DFT-HSE06 predicts that the Fe-Ir-Al compound FeIr4Al3 (space group P4/mmm, tetragonal) has a magnetic moment of 5.00 μB per formula unit.

DFT-r2SCAN predicts that the tantalum aluminum boride TaAlB4 (space group P6/mmm, hexagonal) has a magnetic moment of 0.00 μB per formula unit.

DFT-r2SCAN predicts that the Ti-Ni-Pt compound Ti4Ni11Pt (space group C2/m, monoclinic) has a magnetic moment of 0.00 μB per formula unit.

DFT-r2SCAN predicts that Eu(OH)At (space group Pnma) has a magnetic moment of 7.0 μB per formula unit.

DFT-r2SCAN predicts that the sodium tungsten oxide NaWO3 (space group Pnma, orthorhombic) has a magnetic moment of 0.00 μB per formula unit.

DFT-r2SCAN gives the silver bismuth oxide Ag4Bi2O5 (space group Pnna, orthorhombic) a magnetic moment of 0.00 μB per formula unit.

DFT-PBE predicts that the Sr-Pd-Co-Bi compound SrPdCoBi2 (space group P21/m, monoclinic) (remark: another spin order may be lower) has a magnetic moment of 1.49 μB per formula unit.

GAM gives CoPdNi3 (space group Cm) (remark: another spin order may be lower) a magnetic moment of 4.13 μB per formula unit.

DFT-HSE06 predicts that MnGeCl4 (space group C2/m) (remark: other calculations of this phase find no net moment) has a magnetic moment of 5.00 μB per formula unit.

DFT-r2SCAN predicts that CuAlTeS (space group Cc, monoclinic) has a magnetic moment of 0.00 μB per formula unit.

r2SCAN+rVV10 gives the silver platinum selenide Ag4PtSe3 (space group I4/m, tetragonal) a magnetic moment of 0.00 μB per formula unit.

DFT-r2SCAN predicts that the yttrium zirconium carbide Y2Zr11C12 (space group P-3, trigonal) (remark: the magnetic order is undecided) has a magnetic moment of 0.34 μB per formula unit.

DFT-r2SCAN gives the calcium manganese niobium oxide Ca2Mn3Nb2O12 (space group R3, rhombohedral) (remark: the magnetic order is undecided) a magnetic moment of 1.00 μB per formula unit.

r2SCAN+rVV10 gives RuSi4P4 (space group P1, triclinic) a magnetic moment of 0.00 μB per formula unit.

DFT-r2SCAN predicts that the zinc gallium selenide Zn3Ga2Se6 (space group R3, rhombohedral) has a magnetic moment of 0.00 μB per formula unit.

r2SCAN+rVV10 predicts that Pt2MoP7F24 (space group R3m, rhombohedral) (remark: the magnetic order is undecided) has a magnetic moment of 3.00 μB per formula unit.

r2SCAN+rVV10 predicts that the copper tantalum oxide Cu3Ta7O19 (space group P63/m, hexagonal) has a magnetic moment of 0.00 μB per formula unit.

DFT-r2SCAN predicts that the Mo-Ni-Rh compound Mo16Ni31Rh (space group Fmm2, orthorhombic) has a magnetic moment of 0.00 μB per formula unit.

DFT-HSE06 predicts that SrZrGe2O7 (space group P21/c, monoclinic) has a magnetic moment of 0.00 μB per formula unit.

r2SCAN+rVV10 predicts that SrSnSb2 (space group I-42d) has a magnetic moment of 0.00 μB per formula unit.

r2SCAN+rVV10 predicts that the Sr-Ni-Rh compound Sr3NiRh (space group R3m, rhombohedral) has a magnetic moment of 0.00 μB per formula unit.

r2SCAN+rVV10 gives the titanium telluride Ti4Te5 (space group I4/mmm, tetragonal) (remark: the magnetic order is undecided) a magnetic moment of 0.00 μB per formula unit.

DFT-PBEsol predicts that MgMn3STe3 (space group C2, monoclinic) has a magnetic moment of 0.00 μB per formula unit.

rev-vdW-DF2 predicts that Lu2CSe (space group R-3m, rhombohedral) has a magnetic moment of 0.00 μB per formula unit.